First-principles data

Within Boltzmann equation in r²SCAN, anatase TiO2 [I41/amd] is found to have an average lattice thermal conductivity at room temperature (r2SCAN) of 9.9 W/m-K. As measured, TiO2 (anatase, I41/amd) has a thermal conductivity of 5.7 W/(m K) (300 nm polycrystalline sputtered film, through-thickness, electrical conductivity below 3 S/m, pulsed light heating thermoreflectance).
Within Boltzmann equation in r²SCAN, phenakite-type lithium selenate (temperature: 300) is found to have an average lattice thermal conductivity at room temperature (r2SCAN) of 4.12 W/m-K, a lattice thermal conductivity along the least conductive direction at room temperature (BTE, r2SCAN) of 3.40 W/m-K, a highest-to-lowest directional ratio of lattice thermal conductivity κ_l at room temperature obtained by solving the BTE with r2SCAN force constants of 1.64, a mean relative spectral width of the phonon modes at room temperature from Boltzmann transport theory at the r²SCAN level of 2.1 % and a wave-like tunneling fraction of the lattice thermal conductivity at room temperature from the Boltzmann transport equation with r2SCAN of 13 %.